Simulation summary

ScTiCN (#160) | r2SCAN | volume of the conventional unit cell (hexagonal axes): 129.7 Å³ | number of atoms in the cell: 12
(H3O)MgF3·6H2O (#159) | r2SCAN+D3 | conventional cell volume: 417.0 Å³ | number of atoms in the cell: 52
Zn2TeSe (#5) | PET-OMAD-S+D3(BJ) (machine-learned potential) | volume of the unit cell (8 atoms): 194.1 Å³
NiCdC6N6 (#225) | MACE-MPA-0 (machine-learned potential) | cell volume: 1221 Å³ | number of formula units Z: 4
CaBiAsO6 (#149) | MACE-MPA-0 (machine-learned potential) | unit cell volume: 122.6 Å³ | number of atoms in the cell: 9 | volume per atom: 13.62 Å³
TlNO2 (P3121) | PBEsol | unit cell volume: 192.0 Å³ | number of formula units Z: 3
MgHf2Nb (#25) | SevenNet-0 (machine-learned potential) | unit-cell volume: 252.4 Å³ | number of formula units Z: 3
Sr2Au2Sn3 (#63) | r2SCAN | unit cell volume (Z = 4): 761.6 Å³
NaHgCl3 (#62) | r2SCAN+rVV10 | unit-cell volume (Z = 4): 517.4 Å³ | volume per atom: 25.87 Å³
MnIr3 (P2/m) | PBEsol | conventional cell volume (Z = 1): 54.11 Å³
CdZn2Te3 (#20) | PET-OMat-S (machine-learned potential) | cell volume: 760.1 Å³ | number of formula units Z: 4
ScRh4Al3 (Pmmm) | PBEsol | conventional cell volume (8 atoms): 111.8 Å³ | volume per atom: 13.97 Å³